Calculated properties

Q: What does r²SCAN and r²SCAN+rVV10 give for GeAsP [C2] (remark: signs depend on the cell's orientation)?
A: The ions' part of the Pockels coefficient (r32) is -0.16 pm/V, the ions' part of the Pockels coefficient (r43) is -0.08 pm/V, the ions' part of the Pockels coefficient (r61) is 0.39 pm/V, the ions' part of the Pockels coefficient (r52) is -0.33 pm/V, the ions' part of the Pockels coefficient (r12) is 0.11 pm/V and the ions' part of the Pockels coefficient (r63) is -0.18 pm/V.

Q: What does r²SCAN give for Pb3Zr2TiO9 [Cm] (remark: signs depend on the cell's orientation)?
A: The ions' part of the Pockels coefficient (r53) is 9.75 pm/V, the ions' part of the Pockels coefficient (r11) is 9.04 pm/V, the ions' part of the Pockels coefficient (r33) is -7.83 pm/V, the ions' part of the Pockels coefficient (r23) is -5.27 pm/V, the ions' part of the Pockels coefficient (r42) is -4.70 pm/V and the ions' part of the Pockels coefficient (r31) is 3.19 pm/V.